Computed values

We ran DFT-r2SCAN on the zirconium palladium boride ZrPdB (space group Cmcm) and found that its unit-cell volume is 2129 Å³ and its number of formula units Z is 52.

When BaN2O8Zr (space group P-3m1) is calculated with DFT-HSE06, the unit-cell volume (Z = 1) is 161.6 Å³.

We ran MS2 on the strontium bismuth oxide SrBi2O6 (space group P-31m) and found that its unit-cell volume is 144.5 Å³ and its number of atoms in the cell is 9.

When the mercury niobium oxide Hg2Nb2O7 (space group Ima2) is calculated with DFT-r2SCAN, the unit-cell volume (Z = 4) is 578.6 Å³.

When MgO (space group Fm-3m) is calculated with DFT (LDA), the unit-cell volume is 72.18 Å³, the number of atoms in the cell is 8 and the volume per atom is 9.023 Å³.

When the Ti-Cu compound TiCu (space group P-6m2) is calculated with DFT (LDA), the unit-cell volume is 26.36 Å³ and the number of formula units Z is 1.

When the thallium iron molybdenum oxide TlFe7Mo12O48 (space group P1) is calculated with r2SCAN+U, the unit-cell volume is 1127 Å³ and the number of atoms in the cell is 68.

We ran HSE06+D3(BJ) on SSeZr (space group P63mc) and found that its unit-cell volume (Z = 2) is 137.3 Å³.

We ran r2SCAN+D4 on the zirconium tantalum telluride Zr2TaTe6 (space group C2/m) and found that its unit-cell volume (18 atoms) is 540.9 Å³.

When Cs3Ga2As3 (space group P21/m) is calculated with r2SCAN+rVV10, the unit-cell volume (16 atoms) is 509.4 Å³.

When TaNbP2 (space group Pmm2) is calculated with DFT-PBEsol, the unit-cell volume is 62.24 Å³, the number of atoms in the cell is 4 and the volume per atom is 15.56 Å³.

We ran DFT-r2SCAN on B2NbS2Ti (space group P3m1) and found that its unit-cell volume (6 atoms) is 83.64 Å³.

We ran DFT-PBEsol on the calcium lead copper oxide CaPbCu4O6 (space group P21/m) and found that its unit-cell volume is 312.6 Å³ and its number of formula units Z is 2.

We ran BLYP on Ge2LaNbO8 (space group I-4m2) and found that its unit-cell volume (24 atoms) is 324.1 Å³.

When BaC2FeO6 (space group C2/m) is calculated with r2SCAN+U, the unit-cell volume (Z = 2) is 250.2 Å³.

We ran r2SCAN+rVV10 on AlBr4Te2 (space group I4/mmm) and found that its unit-cell volume is 1021 Å³ and its number of formula units Z is 4.

When ZnMo2O4 (space group C2/c) is calculated with DFT-r2SCAN, the unit-cell volume (Z = 8) is 627.8 Å³.

When FeGe3K2Se8 (space group P21) is calculated with r2SCAN+D3 (remark: D3 may have made this false), the unit-cell volume (Z = 4) is 1583 Å³.

We ran SCAN on delta-titanium hydride (space group Fm-3m) and found that its unit-cell volume is 84.44 Å³, its number of atoms in the cell is 12 and its volume per atom is 7.037 Å³.

When the thallium mercury telluride Tl2Hg3Te4 (space group C2/c) is calculated with r2SCAN+rVV10, the unit-cell volume (36 atoms) is 1159 Å³.

When the europium thulium copper telluride EuTmCuTe3 (space group Cmcm) is calculated with DFT-PBE, the unit-cell volume (Z = 4) is 692.2 Å³.

When C3Ge5 (space group P-43m) is calculated with DFT (LDA), the unit-cell volume (8 atoms) is 109.7 Å³ and the volume per atom is 13.71 Å³.

We ran DFT-r2SCAN on Cl2F2RbSb (space group P21/m) and found that its unit-cell volume is 307.6 Å³ and its number of atoms in the cell is 12.

We ran LAK on cubic strontium hafnate (space group Pm-3m) and found that its unit-cell volume is 70.38 Å³, its number of atoms in the cell is 5 and its volume per atom is 14.08 Å³.

When Pb2SSe (space group R-3m) is calculated with DFT-r2SCAN, the unit-cell volume (hexagonal axes, 12 atoms) is 336.5 Å³.

We ran r2SCAN+rVV10 on CaSnBr4 (space group Pmc21) and found that its unit-cell volume is 343.4 Å³ and its number of formula units Z is 2.

When InAl4BAs6 (space group Cm) is calculated with DFT-PBEsol, the unit-cell volume is 530.7 Å³ and the number of formula units Z is 2.

When the barium zirconium lead oxide Ba2ZrPbO6 (space group P4/mmm) is calculated with DFT-PBEsol, the unit-cell volume (Z = 1) is 151.9 Å³.

When KSbF6 (space group P42/mcm) is calculated with DFT-PBE, the unit-cell volume (Z = 2) is 285.8 Å³.

When Zr36IrAl17C18 (space group P-6m2) is calculated with DFT-r2SCAN, the unit-cell volume (72 atoms) is 1243 Å³.

When lautite (AsCuS) (space group Pnma) is calculated with DFT-PBE, the unit-cell volume is 239.4 Å³ and the number of atoms in the cell is 12.

We ran PET-OMAD-S (machine-learned potential) on the gallium aluminum antimonide GaAlSb2 (space group P-4m2) and found that its unit-cell volume is 115.3 Å³ and its number of formula units Z is 1.